{"compound": "ZrTi3As2", "space_group": "#107", "method": "DFT-r2SCAN", "elastic constant (C11) [GPa]": 210, "elastic constant (C12) [GPa]": 118, "elastic constant (C13) [GPa]": 91.5, "elastic constant (C33) [GPa]": 272, "elastic constant (C44) [GPa]": 62.1, "elastic constant (C66) [GPa]": 122}
{"compound": "Zr3IrPd2", "space_group": "#65", "method": "DFT-r2SCAN", "elastic constant (C44) [GPa]": 22.2, "elastic constant (C55) [GPa]": 50.2, "elastic constant (C66) [GPa]": 13.8}
{"compound": "NbCoRuRh", "space_group": "#47", "method": "DFT-r2SCAN", "elastic constant (C11) [GPa]": 356, "elastic constant (C12) [GPa]": 213, "elastic constant (C13) [GPa]": 210, "elastic constant (C22) [GPa]": 308, "elastic constant (C23) [GPa]": 154, "elastic constant (C33) [GPa]": 366}
{"compound": "Cd2SiS4", "space_group": "I-42m", "method": "r²SCAN+rVV10", "elastic constant (C11) [GPa]": 54.4, "elastic constant (C12) [GPa]": 25.6, "elastic constant (C13) [GPa]": 35.3, "elastic constant (C33) [GPa]": 48.4, "elastic constant (C44) [GPa]": 23.1, "elastic constant (C66) [GPa]": 15.7}
{"compound": "Sc6Al2C", "space_group": "#225", "method": "DFT-r2SCAN", "elastic constant (C11) [GPa]": 134, "elastic constant (C12) [GPa]": 50.2, "elastic constant (C44) [GPa]": 71.2}
{"compound": "Ag2HgGeTeS3", "space_group": "Cm", "method": "r²SCAN+rVV10 and r²SCAN", "elastic constant (C46) [GPa]": -0.7}
{"compound": "C16H12N2O6Zn", "space_group": "#2", "method": "r²SCAN+rVV10", "elastic constant (C44) [GPa]": 3.4, "elastic constant (C55) [GPa]": 6.9, "elastic constant (C66) [GPa]": 7.1, "elastic constant (C14) [GPa]": -0.3, "elastic constant (C15) [GPa]": 1.5, "elastic constant (C16) [GPa]": 0.1}
{"compound": "10H-carborundum", "space_group": "#156", "method": "DFT-r2SCAN", "elastic constant (C11) [GPa]": 525, "elastic constant (C12) [GPa]": 110, "elastic constant (C13) [GPa]": 51.6, "elastic constant (C33) [GPa]": 576, "elastic constant (C44) [GPa]": 173, "elastic constant (C14) [GPa]": -0.1}